First-principles data

Compound; Symmetry; System; expt.; Theory; Remark; Result
AsI3Sr3; P21/m, monoclinic; -; -; r²SCAN+rVV10; -; formation energy -1.82 eV/atom
BaCa2Cl8Sr; P2/m, monoclinic; -; -; r²SCAN+rVV10; -; distance to the next valence band 0.01 eV
Pd; Fm-3m, cubic; -; -; r²SCAN + spin-orbit coupling; -; orbital moments (spins along a, Pd) 0.059 μB
C6MoNbW4; P-6m2, hexagonal; -; -; PBEsol; -; "lowest optical phonon at the zone centre (negative if imaginary) 75.56 cm⁻¹; resistivity from phonons at 300 K (in the basal plane) 13.43 μΩ cm; electron-phonon coupling constant λ 0.263; electrons' mean free path at 300 K 11.45 nm"
CsErO7P2; P21/c, monoclinic; -; -; HSE06; 4f levels left out; computed least direct gap 6.99 eV
BaCuSe2; P4/nmm, tetragonal; -; -; HSE06; -; computed band gap 0.00 eV
Pd2ZnZr; Fm-3m, cubic; -; -; r2SCAN; -; "shear modulus 25.2 GPa; Young's modulus 71.8 GPa; Poisson ratio 0.42; density 9.41 g/cm³; hydrostatic bulk modulus 156 GPa; universal anisotropy index 1.4"
O6PdTeY; P-31c, trigonal; -; -; r2SCAN; -; "electrons per atom (filled shells, Y 4d) 1.0; band centre from the valence band top (filled shells, Y 4d) -4.59 eV; electrons per atom (filled shells, Pd 4d) 8.2; band centre from the valence band top (filled shells, Pd 4d) -3.63 eV; electrons per atom (filled shells, Te 5s) 0.7; band centre from the valence band top (filled shells, Te 5s) -10.79 eV"
Ca5Ag2Ga; I4/mcm; (101) surface, ending in half a plane of Ca over Ca and Ag; -; r2SCAN; -; tensile surface stress averaged over directions 0.6 N/m
Co3NiMn4; Im-3m; -; -; MACE-MPA-0 (machine-learned potential); -; volume 12.1 Å³/atom
zinc-blende GeSi; -; (111) biaxial strain, ε = +2.4%; Si0.5Ge0.5 (alloy, amorphous): optical gap 1.45 eV (film, hydrogenated a-Si,Ge:H, about 50 at.% Ge, glow discharge, Tauc plot); LC-ωPBE; -; computed band gap 5.16 eV
Bi4Cl3IO4; P4mm, tetragonal; -; -; r²SCAN+rVV10; -; "electron density of states mass 0.47 m_e; effective density of conduction states at 300 K 8e+18 per cm³; distance to the next conduction band 0.18 eV; hole mass 0.75 m_e; hole density of states mass 2.4 m_e; effective density of valence states at 300 K 9.1e+19 per cm³"